* Rb2MgPd2O6 (space group C2/m): r2SCAN meta-GGA electron mass 17° off the [10−1] direction 1.2 mₑ, conduction-band effective mass along b 1.7 mₑ, electron mass 4° off the [101] direction 6.0 mₑ
* MgCdTe2 (space group Cm), holes: r2SCAN + SOC thermoelectric power at 300 K and a carrier density of 1e+18 cm⁻³ 508 μV K⁻¹, thermoelectric power at 300 K and a carrier density of 1e+19 cm⁻³ 313 μV K⁻¹, thermoelectric power at 300 K and a carrier density of 1e+20 cm⁻³ 139 μV K⁻¹, thermoelectric power at 300 K and a carrier density of 1e+21 cm⁻³ 39 μV K⁻¹
* VRuSi (space group I4mm): PBEsol+DMFT maximum PM-phase persistent d-shell moment 0.227 μB, largest unscreened (instantaneous) d-shell local moment 1.871 μB, quasiparticle mass renormalisation 1.244
* CsV3O6(TeO3)2 (space group P6_3): r2SCAN meta-GGA formation energy per atom -2.04 eV/atom
* half-Heusler MnPtSb: GGA-PBEsol conductivity spin polarization (σ_maj − σ_min)/(σ_maj + σ_min) 100 %
* film of cubic ZnS(110) on SiGe(110), lattice match 2: r2SCAN+rVV10 with HSE06 band edges (remark: this method missed its lab check) valence band offset Ev(ZnS) − Ev(SiGe) -2.09 eV
* BaP6N12H4 (space group Fmm2): r2SCAN shifted to the HSE06 gap long-wavelength refractive index 1.88, electronic part of the relative permittivity (εel) 3.53, real part of the complex refractive index at 589 nm 1.91, static electronic birefringence 0.010, refractive-index anisotropy at 589 nm 0.013, Abbe coefficient 49
* WSi2(110)/MgSiAs2(100): r2SCAN+rVV10 d_min (film–substrate) 2.32 Å, dipole-induced potential shift at the interface -0.42 eV
* K2RaSnPo4 (space group I-42m): r2SCAN+rVV10 volume per atom 40.0 Å³ per atom
* Ba2FeInO6 (space group Fm-3m): r2SCAN+U Drude plasma energy ħΩ_p 1.88 eV, Fermi velocity vF (rms) 2.63 ×10⁵ m/s, ρ·λ 51.1 ×10⁻¹⁶ Ω m², transport spin polarization Pt 63 %
* a-BLaO3 in contact with 4H-SiC: r2SCAN with hybrid band edges (remark: a learned potential made the glass) hole tunneling barrier 2.16 eV
* Zn2AsCl (space group I-42d), (102) surface: r2SCAN+rVV10 surface formation energy 0.53 J/m²
* SrCu2Zn10 (space group Fmmm): r2SCAN meta-GGA volume per atom 15.4 Å³ per atom
* Ca2CeWO6 (space group R-3): r2SCAN+U local magnetic moment on Ce 0.95 μB, local magnetic moment on W 0.44 μB
* CaAl2Si2 (space group I4/mmm), (001) surface: r2SCAN meta-GGA E_vac − EF 2.41 eV
* Ag(111)/B-terminated aluminium diboride-structured MgB2(0001): r2SCAN+rVV10 (remark: this method failed its lab check) ideal work of separation (W_sep) 2.64 J/m², adhesion energy Wad (capped at twice the metal's surface energy) 2.48 J/m², contact angle θ 0 deg